Simulation summary

With PET-OMat-S (machine-learned potential), we obtain for Au3Ag (C2/m) a cell volume V of 143.1 Å³, a number of atoms in the cell of 8 and a volume per atom of 17.89 Å³. With DFT-r2SCAN, we obtain for Br2Cl4InLiRb2 (P-1, no. 2) a cell volume V (10 atoms) of 291.3 Å³ and a volume per atom of 29.13 Å³. With r2SCAN+U, we obtain for FeO7Ti2V (Cc, no. 9) a cell volume V (44 atoms) of 481.8 Å³ and a volume per atom of 10.95 Å³. With DFT-PBE, we obtain for AgCl4I (C2/c, no. 15) a cell volume V of 825.1 Å³ and a number of formula units Z of 4. Calculations on wurtzite AlN (P63mc) with WC yield a cell volume V of 42.20 Å³ and a number of atoms in the cell of 4. With HSE12s, we obtain for FeB-type HfSi (Pnma) a cell volume V (Z = 4) of 135.9 Å³. With DFT-r2SCAN, we obtain for B2Co3Sr (P6/mmm, no. 191) a cell volume V of 66.72 Å³, a number of atoms in the cell of 6 and a volume per atom of 11.12 Å³. Calculations on InTe (P-6m2, no. 187) with PBE+D3(BJ) yield a cell volume V (8 atoms) of 281.5 Å³. Calculations on Bi2Ge3O9 (P6_3/m, no. 176) with DFT-PBE yield a cell volume V of 444.9 Å³, a number of formula units Z of 2 and a volume per atom of 15.89 Å³. Calculations on Br5ITl2Zr (I4mm, no. 107) with DFT-r2SCAN yield a cell volume V (18 atoms) of 641.6 Å³ and a volume per atom of 35.64 Å³. Calculations on N2Zn (C2/m, no. 12) with DFT-r2SCAN yield a cell volume V (Z = 2) of 83.83 Å³. Calculations on Ir with DFT-r2SCAN yield a cell volume V (4 atoms) of 56.81 Å³. With r2SCAN+rVV10, we obtain for As3RbZn4 (P-6m2, no. 187) a cell volume V of 178.9 Å³, a number of atoms in the cell of 8 and a volume per atom of 22.36 Å³. Calculations on Al2CuPdSc2 (C2/m, no. 12) with DFT-r2SCAN yield a cell volume V (Z = 2) of 199.6 Å³. With DFT-r2SCAN, we obtain for AlNaTe2 (I4/mcm, no. 140) a cell volume V (16 atoms) of 470.9 Å³. Calculations on CaAl2S4 (Fddd) with DFT-r2SCAN yield a cell volume V of 4906 Å³ and a number of formula units Z of 32. Calculations on Bi2CeLi3 (C2/m, no. 12) with DFT-PBEsol yield a cell volume V (12 atoms) of 275.9 Å³ and a volume per atom of 23.00 Å³. With r2SCAN+rVV10, we obtain for Cs7Zn12InSe16 (P1) a cell volume V (36 atoms) of 999.4 Å³. Calculations on AlCuTe2 (I-42d, no. 122) with DFT-r2SCAN yield a cell volume V (Z = 4) of 438.2 Å³. Calculations on FeZnTe2 (R3m) with SevenNet-0 (machine-learned potential) (remark: not the ground state) yield a cell volume V (hexagonal axes, 12 atoms) of 346.0 Å³. With DFT-r2SCAN, we obtain for H7Mg6Pt5 (C2/m, no. 12) a cell volume V of 406.1 Å³ and a number of atoms in the cell of 36. Calculations on Ag5AuSc6 (Cmmm, no. 65) with DFT-r2SCAN yield a cell volume V (Z = 2) of 475.2 Å³ and a volume per atom of 19.80 Å³. Calculations on BeCd2Te3 (P3m1) with DFT-r2SCAN yield a cell volume V of 371.5 Å³ and a number of formula units Z of 2. Calculations on P2V (P6/mmm, no. 191) with DFT-PBEsol yield a cell volume V (3 atoms) of 37.78 Å³. With r2SCAN+SOC, we obtain for InMg2Nb (P4/mmm, no. 123) a cell volume V of 78.33 Å³ and a number of formula units Z of 1. With r2SCAN+rVV10, we obtain for Zn3NiS5 (Cmc21) a cell volume V (Z = 4) of 650.5 Å³. With DFT-HSE06, we obtain for Ti3NbC2N2 (R3m) a cell volume V (hexagonal axes) of 238.5 Å³ and a number of formula units Z of 3. Calculations on ordered Ga0.5Al0.5P0.75Sb0.25 (Cm, no. 8) with DFT-PBEsol yield a cell volume V of 355.0 Å³, a number of atoms in the cell of 16 and a volume per atom of 22.18 Å³. With DFT-PBE, we obtain for Au4Al (P213) a cell volume V of 348.4 Å³, a number of formula units Z of 4 and a volume per atom of 17.42 Å³. With vdW-DF-cx, we obtain for BrKO3 (R3m, no. 160) a cell volume V (hexagonal axes) of 246.7 Å³ and a number of atoms in the cell of 15. Calculations on AlInSe3 (R-3, no. 148) with WC yield a cell volume V (hexagonal axes, 30 atoms) of 701.0 Å³. Calculations on hexagonal TeZn (P6_3mc, no. 186) with DFT-r2SCAN yield a cell volume V of 114.3 Å³, a number of atoms in the cell of 4 and a volume per atom of 28.59 Å³.